First-principles data

GGA-PBEsol run on orthorhombic TiVTa2O8 (#44) (remark: another spin order may be lower) finished: total spin moment per formula unit = 2.97 μB
r2SCAN meta-GGA run on tetragonal TmMgPb (#139) (remark: 4f moments left out) finished: total spin moment per formula unit = 0.00 μB
GGA-PBEsol run on CoPt5 (P4/mmm) finished: total spin moment per formula unit = 2.75 μB
LDA (VWN) run on hexagonal NbCo (#187) (remark: another spin order may be lower) finished: total spin moment per formula unit = 0.53 μB
DFT-LDA run on tetragonal VMn2Zn (#123) (remark: doubtful; other calculations of this phase find no net moment) finished: total spin moment per formula unit = 2.74 μB
TPSS run on TaVSe5 (I4mm) (remark: another spin order may be lower) finished: total spin moment per formula unit = 0.91 μB
GGA-PBEsol run on LiNi5 (Cmmm) (remark: another spin order may be lower) finished: total spin moment per formula unit = 2.55 μB
PBE+U run on orthorhombic GdAuIn4 (#63) finished: total spin moment per formula unit = 0.00 μB
r2SCAN meta-GGA run on NdCo4B (P6/mmm) (remark: 4f moments left out; the magnetic order is undecided) finished: total spin moment per formula unit = 4.39 μB
r2SCAN meta-GGA run on trigonal RbPd3Bi4 (#164) finished: total spin moment per formula unit = 0.00 μB
r²SCAN+rVV10 run on NiSnF6 (R-3) (remark: other calculations of this phase find no net moment) finished: total spin moment per formula unit = 2.0 μB
r2SCAN meta-GGA run on orthorhombic Sc2Te (#62) finished: total spin moment per formula unit = 0.00 μB